Computed values

Compound, Space group, Method, States at the Fermi level per eV per atom of its element (Bi 6s), States at the Fermi level per eV per atom of its element (Bi 6p), States at the Fermi level per eV per atom of its element (Ni 3d), States at the Fermi level per eV per atom of its element (Se 4p)
BiNi2Se3, P-3m1, DFT-r2SCAN, 0.010, 0.75, 0.46, 0.25